## K2FeF4 (space group I4/mmm, no. 139)
r²SCAN+U results
CBM effective mass: 0.56 mₑ

## Sn2AlTaO6 (space group R-3, no. 148), keeping the Ge2AlTaO6 lattice
r²SCAN+rVV10 results
CBM effective mass: 0.96 mₑ

## CsCuSe (space group Cmcm, no. 63)
HSE06 results
CBM effective mass: 0.39 mₑ

## wurtzite-derived beryllium silicon nitride, under biaxial strain of -0.5% in the (010) plane
r2SCAN results
CBM effective mass: 0.47 mₑ

## silver aluminium telluride (AgAlTe2) (space group R-3m, no. 166)
r²SCAN+D3(BJ)-ATM results
CBM effective mass: 0.31 mₑ

## TeAsBr (space group P3m1)
SCAN+rVV10 results
CBM effective mass: 0.23 mₑ

## BaPtWO6 (space group P312, no. 149)
r2SCAN results
remark: doubtful
CBM effective mass: 2.36 mₑ

## CaMg2V2O8 (space group R3m, no. 160)
PBEsol results
remark: doubtful
CBM effective mass: 4.67 mₑ

## C2H10N2OTe3W (space group P21/c, no. 14)
rSCAN results
CBM effective mass: 1.73 mₑ

## CuSnBr3 (space group C2/m)
r²SCAN+rVV10 results
CBM effective mass: 0.79 mₑ

## RbNaCdO2 (space group C2/m, no. 12)
r²SCAN+D3(BJ) results
CBM effective mass: 0.32 mₑ

## Lu2NBr3 (space group C2/m, no. 12)
r²SCAN+rVV10 results
CBM effective mass: 1.20 mₑ